Computed values

Within HSE06, ScCe2Na3S6 in C2/m is found to have a calculated minimum direct energy gap of 2.78 eV. Within HSE06, C16H12O5Zn in P2/c is found to have a calculated minimum direct energy gap of 2.75 eV and a calculated E_g (with SOC) of 2.66 eV. irarsite (IrAsS) in P213 was studied in HSE06, where its calculated minimum direct energy gap equals 2.91 eV and its calculated E_g (with SOC) equals 2.34 eV. In3SbS6 in P21/m was studied in HSE06, where its calculated minimum direct energy gap equals 2.31 eV, its calculated E_g (with SOC) equals 2.24 eV and its calculated lowest direct bandgap including spin-orbit interaction equals 2.28 eV. Within r²SCAN+U, VAlBeO4 in Pnma is found to have a calculated minimum direct energy gap of 1.21 eV. CuRb2I2Cl2 in Cmce was studied in r²SCAN+rVV10, where its calculated minimum direct energy gap equals 0.85 eV and its calculated E_g (with SOC) equals 0.77 eV. InBiO3 in Pnma was studied in GW (G₀W₀@r²SCAN), where its calculated minimum direct energy gap equals 4.00 eV, its QP renormalization factor Z_VBM equals 0.77, its QP renormalization factor Z_CBM equals 0.83, its calculated E_g (with SOC) equals 3.59 eV and its calculated lowest direct bandgap including spin-orbit interaction equals 3.71 eV. UCa2Tl2Se6 in C2/m was studied in HSE06, where its calculated minimum direct energy gap equals 2.01 eV, its calculated E_g (with SOC) equals 1.65 eV and its calculated lowest direct bandgap including spin-orbit interaction equals 1.69 eV. Experimentally, Ga2BaGeS6 (trigonal, R3) has a band gap of 3.26 eV. Ga2BaGeS6 in P1 was studied in HSE06, where its calculated minimum direct energy gap equals 3.92 eV and its calculated E_g (with SOC) equals 3.84 eV. As measured, ZnO (P63mc) has a band gap of 3.3 eV (298 K). wurtzite ZnO in P63mc (geometry optimized with r2SCAN) was studied in HISS, where its calculated minimum direct energy gap equals 3.45 eV. Within HSE06, VAlInCl6 in P-31c is found to have a calculated minimum direct energy gap of 3.76 eV.